Computed values

compound & theory & separation work [J/m²] & shortest film–substrate distance [Å] & contact potential difference (CPD) [eV] \\
\hline
Fm-3m NbC(100) on Fm-3m HoAs(100) & r2SCAN+rVV10 & 1.11 & 2.56 & -0.32 \\